Simulation summary

Formula  Space group  System  Method  Remark  Result  measured
NaCoO2  P4/nmm  -  PBEsol  not the ground state; doubtful: two programs disagree under PBEsol  lowest optical phonon at the zone centre (negative if imaginary) -168.3 cm⁻¹  -
MgZnZr  P4/nmm, No. 129  under biaxial strain of +3.6% in the (001) plane, other dimensions fixed  HSE12s  -  lowest optical phonon at the zone centre (negative if imaginary) 80.44 cm⁻¹  -
CrHf$_{2}$In  P4/mmm, No. 123  uniaxially strained by +0.8% along [100]  HSE06  -  lowest optical phonon at the zone centre (negative if imaginary) 77.50 cm⁻¹  -
In$_{4}$N$_{2}$PSb  P3m1, No. 156  (0001) plane strained biaxially by -1%  r²SCAN  -  lowest optical phonon at the zone centre (negative if imaginary) 26.05 cm⁻¹  -
TiO2(B)  C2/m  +1.5% uniaxial strain along [001]  r²SCAN  -  lowest optical phonon at the zone centre (negative if imaginary) 131.4 cm⁻¹; mean electronic relative permittivity 5.514; long-wavelength refractive index (mean over directions) 2.348  unstrained TiO2 (phase not stated): refractive index 2.9 (at 488 nm, 298 K); unstrained TiO2 (rutile, P42/mnm): electronic permittivity 7.3 (square of refractive index)
hcp Ru  P63/mmc  +3% uniaxial strain along [11-20], other dimensions held  PET-OMAD-S (machine-learned potential)  -  lowest optical phonon at the zone centre (negative if imaginary) 203.2 cm⁻¹  -
Ga$_{3}$Zn  P$\bar{6}$m2, No. 187  cell parameters taken from ZnAl$_{3}$  PBEsol  -  lowest optical phonon at the zone centre (negative if imaginary) -30.84 cm⁻¹  -
AlAuI$_{4}$  I$\bar{4}$, No. 82  -  HSE06  -  lowest optical phonon at the zone centre (negative if imaginary) 18.21 cm⁻¹  -
AuIn$_{2}$Pd  P$\bar{3}$m1, No. 164  (0001) plane strained biaxially by -3%  PET-OMat-S (machine-learned potential)  -  lowest optical phonon at the zone centre (negative if imaginary) 84.93 cm⁻¹  -
PbSnTeSe  P21/m  +3.6% shear strain between [100] and [010]  r²SCAN  -  lowest optical phonon at the zone centre (negative if imaginary) -41.51 cm⁻¹  -
AgCu$_{2}$Pd  P4/mmm, No. 123  -  HSE12s  -  lowest optical phonon at the zone centre (negative if imaginary) 98.76 cm⁻¹  -
AlCaZn  F$\bar{4}$3m, No. 216  -  HSE12  -  lowest optical phonon at the zone centre (negative if imaginary) 150.4 cm⁻¹  -
ZrCoAs  F-43m  +1.2% biaxial strain in the (001) plane  PBEsol  -  lowest optical phonon at the zone centre (negative if imaginary) 210.6 cm⁻¹; mean lattice thermal conductivity at 300 K 19.70 W/(m K); lattice thermal conductivity across the c axis at 300 K 19.43 W/(m K); lattice thermal conductivity along the c axis at 300 K 20.24 W/(m K); mean lattice thermal conductivity at 300 K with a single isotope of each element 20.31 W/(m K)  -
RhCuAs  F-43m  -  PET-OMat-S (machine-learned potential)  -  lowest optical phonon at the zone centre (negative if imaginary) 151.4 cm⁻¹  -
As$_{2}$Ba$_{3}$O$_{8}$  R$\bar{3}$m, No. 166  -  r2SCAN+D3(BJ)  -  lowest optical phonon at the zone centre (negative if imaginary) 52.01 cm⁻¹; mean electronic relative permittivity 3.307; long-wavelength refractive index (mean over directions) 1.819; birefringence (extraordinary less ordinary index) 0.018  -
A15 AsV$_{3}$  -  -  r²SCAN  -  lowest optical phonon at the zone centre (negative if imaginary) 156.5 cm⁻¹  -
Ba$_{2}$InO$_{6}$P  Fm$\bar{3}$m, No. 225  -  r²SCAN  -  lowest optical phonon at the zone centre (negative if imaginary) 143.9 cm⁻¹  -
Cs$_{2}$Li$_{2}$SeTe  P4mm, No. 99  -  PBEsol  -  lowest optical phonon at the zone centre (negative if imaginary) 50.61 cm⁻¹; mean lattice thermal conductivity at 300 K 0.987 W/(m K); lattice thermal conductivity across the c axis at 300 K 1.201 W/(m K); lattice thermal conductivity along the c axis at 300 K 0.559 W/(m K); mean lattice thermal conductivity at 300 K with a single isotope of each element 0.992 W/(m K); mean electronic relative permittivity 4.761  -
Cd$_{2}$O$_{8}$Zr$_{3}$  C2/m, No. 12  -  PBEsol  -  lowest optical phonon at the zone centre (negative if imaginary) 88.42 cm⁻¹; mean electronic relative permittivity 4.566; long-wavelength refractive index (mean over directions) 2.137  -
CmNi2  Fd-3m  -  r²SCAN  not the ground state  lowest optical phonon at the zone centre (negative if imaginary) 102.0 cm⁻¹  -
SrCu4Sn  F-43m  -  PET-OMAD-S (machine-learned potential)  -  lowest optical phonon at the zone centre (negative if imaginary) 101.4 cm⁻¹  -
Al$_{2}$In  R$\bar{3}$m, No. 166  -  MACE-MPA-0 (machine-learned potential)  -  lowest optical phonon at the zone centre (negative if imaginary) 127.9 cm⁻¹  -
AgBaBiSr  F$\bar{4}$3m, No. 216  (111) plane strained biaxially by +3%  r²SCAN  -  lowest optical phonon at the zone centre (negative if imaginary) 42.17 cm⁻¹  -
Mg$_{3}$S$_{4}$Se$_{2}$Zn$_{3}$  P3m1, No. 156  -  PET-MAD-S 1.6 (machine-learned potential)  -  lowest optical phonon at the zone centre (negative if imaginary) 34.36 cm⁻¹; mean lattice thermal conductivity at 300 K 12.40 W/(m K); lattice thermal conductivity across the c axis at 300 K 14.70 W/(m K); lattice thermal conductivity along the c axis at 300 K 7.786 W/(m K); mean lattice thermal conductivity at 300 K with a single isotope of each element 13.01 W/(m K)  -
rock-salt HfC  Fm-3m  +0.5% uniaxial strain along [110]  HSE06  -  lowest optical phonon at the zone centre (negative if imaginary) 414.7 cm⁻¹  -
Ag$_{2}$Se$_{3}$Si  P2$_{1}$/c, No. 14  -  PET-OMat-S (machine-learned potential)  -  lowest optical phonon at the zone centre (negative if imaginary) 20.84 cm⁻¹  -
Cr$_{3}$Si  Fm$\bar{3}$m, No. 225  uniaxially strained by +0.8% along [001]  SevenNet-0 (machine-learned potential)  -  lowest optical phonon at the zone centre (negative if imaginary) 53.10 cm⁻¹  -
BeCd$_{3}$Se$_{4}$  R3m, No. 160  -  r²SCAN  -  lowest optical phonon at the zone centre (negative if imaginary) 26.57 cm⁻¹  -
Al$_{6}$As$_{5}$P  C222, No. 21  (001) plane strained biaxially by -0.75%  PBEsol  -  lowest optical phonon at the zone centre (negative if imaginary) 87.49 cm⁻¹; mean lattice thermal conductivity at 300 K 42.35 W/(m K); mean lattice thermal conductivity at 300 K with a single isotope of each element 42.35 W/(m K)  -
Hg3In3As2PSe3  Cm  +4.5% biaxial strain in the (010) plane, other dimensions held  r²SCAN  -  lowest optical phonon at the zone centre (negative if imaginary) 24.95 cm⁻¹  -
SrAg5  F-43m  on the lattice of CaAg5  HSE06  -  lowest optical phonon at the zone centre (negative if imaginary) 58.35 cm⁻¹  -
NaZr2PTe2  R-3m  on the lattice of NaZr2AsTe2  MACE-MPA-0 (machine-learned potential)  -  lowest optical phonon at the zone centre (negative if imaginary) 68.88 cm⁻¹  -